Calculated properties

compound	symmetry	system	method	total magnetic moment per atom [Bohr magnetons per atom]
Hf2MoO7	R3m	-	r2SCAN+rVV10	0.00
BiScTeO6	P-31c	-	r2SCAN+rVV10	0.00
WMo3Se8	P6_3/mmc	-	HSE06+D3	0.00
CrSiAsO	P4/nmm	-	r²SCAN	0.00
YRh2As	Pnma	-	r2SCAN+rVV10	0.00
Fe5GaSn2	I4/mmm	-	PBEsol+SOC	0.94
VCo	Pm-3m	on the lattice of VRu	HSE	1.01
KGe2V3O9	P63/mmc	-	r2SCAN+U	0.00
Co2AgAl	P3m1	ε_[1-100] = -1%, uniaxial	HSE	1.03
Fe8Co7Pd	Pm-3m	-	r²SCAN	2.35
LiCuCl4	P21/c	-	r2SCAN+U+rVV10	0.00
Na3Co5O10	Cm	-	r2SCAN+U	0.00
MnHBr4	P-1	-	r2SCAN+U+rVV10	0.00
BaYbCo4O7	Cc	-	r2SCAN+U	0.15
CsK2PtO2	Pnnm	-	r2SCAN+rVV10	0.17
Y2TiFe3Ge4	C222	in the Y2MnFe3Ge4 lattice	r²SCAN	0.63